* Ca<sub>7</sub>SnMo<sub>8</sub>O<sub>32</sub> (#82), element: Sn: r2SCAN, harmonic first phonon band gap edge ratio from r2SCAN (upper/lower, 1 when there is no gap) 1.73, phonon zero-point energy computed with the r2SCAN functional 68.5 meV atom⁻¹, lattice vibrational entropy (r2SCAN, T = 298 K) 1013 J/(mol K), Sn phonon band center from r2SCAN 77 1/cm, mean force constant of Sn (r2SCAN) 71 N/m, r2SCAN rms vibrational amplitude of Sn per Cartesian direction at 0 K 0.0489 angstrom
* Ti<sub>16</sub>Ru<sub>15</sub>Sb (#225): r2SCAN, harmonic first phonon band gap edge ratio from r2SCAN (upper/lower, 1 when there is no gap) 1, phonon zero-point energy computed with the r2SCAN functional 39.3 meV atom⁻¹, lattice vibrational entropy (r2SCAN, T = 298 K) 858 J/(mol K)
* TlPd<sub>2</sub>Se<sub>3</sub> (#164), element: Tl: r2SCAN+rVV10, harmonic first phonon band gap edge ratio from r2SCAN (upper/lower, 1 when there is no gap) 1.14, phonon zero-point energy computed with the r2SCAN functional 25.8 meV atom⁻¹, lattice vibrational entropy (r2SCAN, T = 298 K) 239.4 J/(mol K), Tl phonon band center from r2SCAN 54 1/cm, mean force constant of Tl (r2SCAN) 41 N/m, r2SCAN rms vibrational amplitude of Tl per Cartesian direction at 0 K 0.0415 angstrom
* TaO(AsO<sub>4</sub>) (#5): r2SCAN, harmonic first phonon band gap edge ratio from r2SCAN (upper/lower, 1 when there is no gap) 1.03, phonon zero-point energy computed with the r2SCAN functional 76.8 meV atom⁻¹, lattice vibrational entropy (r2SCAN, T = 298 K) 128.8 J/(mol K)
* GdAuTe<sub>2</sub> (#113): r2SCAN, harmonic first phonon band gap edge ratio from r2SCAN (upper/lower, 1 when there is no gap) 1.15, phonon zero-point energy computed with the r2SCAN functional 15.8 meV atom⁻¹, lattice vibrational entropy (r2SCAN, T = 298 K) 209.2 J/(mol K)
* cobalt dioxide (CoO2) (#205): r2SCAN, harmonic first phonon band gap edge ratio from r2SCAN (upper/lower, 1 when there is no gap) 1.03, phonon zero-point energy computed with the r2SCAN functional 87.2 meV atom⁻¹, lattice vibrational entropy (r2SCAN, T = 298 K) 34.2 J/(mol K), harmonic vibrational heat capacity per unit volume at 298 K calculated with r2SCAN 3.48 MJ/(m³·K)
* Sc<sub>4</sub>TiN<sub>5</sub> (#12): r2SCAN, harmonic first phonon band gap edge ratio from r2SCAN (upper/lower, 1 when there is no gap) 1, phonon zero-point energy computed with the r2SCAN functional 72.6 meV atom⁻¹, lattice vibrational entropy (r2SCAN, T = 298 K) 146 J/(mol K)
* CaB<sub>2</sub>C<sub>6</sub> (#65): r2SCAN, harmonic first phonon band gap edge ratio from r2SCAN (upper/lower, 1 when there is no gap) 1, phonon zero-point energy computed with the r2SCAN functional 142.7 meV atom⁻¹, lattice vibrational entropy (r2SCAN, T = 298 K) 81.0 J/(mol K)
* Sc<sub>2</sub>OSe<sub>2</sub> (#62): r2SCAN, harmonic first phonon band gap edge ratio from r2SCAN (upper/lower, 1 when there is no gap) 1.07, phonon zero-point energy computed with the r2SCAN functional 43.0 meV atom⁻¹, lattice vibrational entropy (r2SCAN, T = 298 K) 140.0 J/(mol K)
* MnCo<sub>2</sub>Ga<sub>4</sub> (#166): r2SCAN, harmonic first phonon band gap edge ratio from r2SCAN (upper/lower, 1 when there is no gap) 1, phonon zero-point energy computed with the r2SCAN functional 33.7 meV atom⁻¹, lattice vibrational entropy (r2SCAN, T = 298 K) 217.7 J/(mol K)
* Mg<sub>4</sub>AgZn (#97): r2SCAN, harmonic first phonon band gap edge ratio from r2SCAN (upper/lower, 1 when there is no gap) 1, phonon zero-point energy computed with the r2SCAN functional 30.2 meV atom⁻¹, lattice vibrational entropy (r2SCAN, T = 298 K) 204.0 J/(mol K)
* Mg<sub>3</sub>Ni<sub>20</sub>B<sub>6</sub> (#225): r2SCAN, harmonic first phonon band gap edge ratio from r2SCAN (upper/lower, 1 when there is no gap) 1.1, phonon zero-point energy computed with the r2SCAN functional 52.2 meV atom⁻¹, lattice vibrational entropy (r2SCAN, T = 298 K) 650 J/(mol K), harmonic vibrational heat capacity per unit volume at 298 K calculated with r2SCAN 3.54 MJ/(m³·K)
* MoGaGe (#153), at: A: r2SCAN, harmonic first phonon band gap edge ratio from r2SCAN (upper/lower, 1 when there is no gap) 1, phonon zero-point energy computed with the r2SCAN functional 33.9 meV atom⁻¹, lattice vibrational entropy (r2SCAN, T = 298 K) 90.6 J/(mol K), lowest phonon at A (negative if imaginary) by r2SCAN 64 cm⁻¹
* LiTa<sub>3</sub>B<sub>8</sub> (#191), element: Li: r2SCAN, harmonic first phonon band gap edge ratio from r2SCAN (upper/lower, 1 when there is no gap) 1.31, phonon zero-point energy computed with the r2SCAN functional 90.2 meV atom⁻¹, lattice vibrational entropy (r2SCAN, T = 298 K) 166 J/(mol K), Li phonon band center from r2SCAN 297 1/cm, mean force constant of Li (r2SCAN) 37 N/m, r2SCAN rms vibrational amplitude of Li per Cartesian direction at 0 K 0.0911 angstrom
* La<sub>2</sub>SbTe (#166): r2SCAN+rVV10, harmonic first phonon band gap edge ratio from r2SCAN (upper/lower, 1 when there is no gap) 1, phonon zero-point energy computed with the r2SCAN functional 19.5 meV atom⁻¹, lattice vibrational entropy (r2SCAN, T = 298 K) 174.8 J/(mol K)
* Zr2BeGeTe (P-6m2), element: Ge: r2SCAN+rVV10, harmonic first phonon band gap edge ratio from r2SCAN (upper/lower, 1 when there is no gap) 1.3, phonon zero-point energy computed with the r2SCAN functional 44.5 meV atom⁻¹, lattice vibrational entropy (r2SCAN, T = 298 K) 137.0 J/(mol K), Ge phonon band center from r2SCAN 208 1/cm, mean force constant of Ge (r2SCAN) 222 N/m, r2SCAN rms vibrational amplitude of Ge per Cartesian direction at 0 K 0.0359 angstrom